Calculated properties

According to DFT-PBEsol, Ag2Au6Ca3Sr [F222, no. 22] has an E_form of -0.57 eV/atom. At the DFT-PBEsol level, CaCu2Sn [R-3m, no. 166] shows an E_form of -0.25 eV/atom. At the PET-OMAD-S (machine-learned potential) level, Ca2Pd2In [Immm] shows an E_form of -0.71 eV/atom. According to r2SCAN+U, Li3VF6 [Pna21] has an E_form of -3.20 eV/atom. At the DFT-r2SCAN level, OScTi [P4/nmm, no. 129] shows an E_form of -2.11 eV/atom. According to DFT-r2SCAN, Mn3FeGe3 [Pm] has an E_form of -0.10 eV/atom. At the DFT-PBEsol level, InLaSnY [F-43m, no. 216] shows an E_form of -0.61 eV/atom. At the MACE-MPA-0 (machine-learned potential) level, Hf4SnC2As [P-6m2] shows an E_form of -0.91 eV/atom. At the r2SCAN+rVV10 level, AsSmTe [Pnma, no. 62] shows an E_form of -1.44 eV/atom. According to r2SCAN+rVV10, C6H22N4OS3Sn [P-1, no. 2] has an E_form of -0.30 eV/atom. At the TM level, an isolated sheet of AgSb2Te4 [R-3m, no. 166] (1 layer) (remark: doubtful: it includes the strain energy of another functional's geometry) shows an E_form of -0.06 eV/atom. At the mBEEF level, Ba5Mg [P-62m, no. 189] shows an E_form of 0.09 eV/atom.